First-principles data

| Formula | Space group | System | Functional | Remark | Computed energy gap [eV] |
|---|---|---|---|---|---|
| O4 Rb2 Te1 | C2/m, No. 12 | - | HSE06 | - | 4.60 |
| Al2 Co1 Ru2 | R3m, No. 160 | - | r²SCAN | - | 0.00 |
| In1 Sb1 Se1 Te2 | C2/m, No. 12 | - | optB88-vdW | - | 0.00 |
| Br3 Rb1 | R-3m, No. 166 | constrained to the KBr3 lattice | HSE06 | - | 3.29 |
| Be1 Mg11 O36 Zn24 | Fmm2, No. 42 | - | r2SCANh | - | 2.92 |
| M'-LuTaO4 | - | - | AM05 | - | 4.08 |
| Ag1 Cu1 O2 | Pmmm, No. 47 | - | HSE06 | - | 0.00 |
| UGeTe | I4/mmm | - | HISS | - | 0.00 |
| La3 Na4 O24 Sr1 Ta2 V6 | P1, No. 1 | - | r²SCAN | - | 0.00 |
| C5H5FBrN | P2_1/m, No. 11 | at 3 gigapascals | DD-r2SCANH | - | 4.81 |
| Y7AuS5 | Cmcm | - | HSE06 | - | 0.00 |
| Bi3 Pa1 Se8 Tl3 | R-3m, No. 166 | - | HSE06 | - | 1.05 |
| α-Bi2SeO5 | Aem2, No. 39 | (001) plane strained biaxially by +4.5%, remaining dimensions unchanged | HSE06+D3(BJ) | - | 4.14 |
| CrUS3 | Pnma | - | HSE06 | - | 0.35 |
| Fe1 Ga4 Ru5 | P4/mmm, No. 123 | - | HSE06 | - | 0.00 |
| Ba3 Cl2 O5 Tb2 | I4/mmm, No. 139 | - | HSE06 | 4f levels left out | 5.00 |
| Ga6AlInAs6Sb2 | Pm | - | SCAN0 | - | 1.23 |
| Ge13 Mn1 P1 Si17 | Pm, No. 6 | - | HSE06 | - | 0.37 |
| CoFeSe3 | Pca21 | - | r2SCAN+rVV10 | - | 0.00 |
| Bi1 Gd1 Te1 | P4/nmm, No. 129 | - | r²SCAN | - | 0.00 |
| As4 Au3 Cu1 Sr2 | P-4m2, No. 115 | - | r²SCAN | - | 0.00 |
| Cs2 I5 In2 K1 | C2/m, No. 12 | - | HSE06 | - | 2.96 |
| Cd1 F8 Li1 Zn2 | C2/m, No. 12 | - | r²SCAN | - | 0.00 |
| In2 O7 Si2 | P2_1/m, No. 11 | ε = +1.5% along [100], all other strain components zero | PBEsol | - | 2.20 |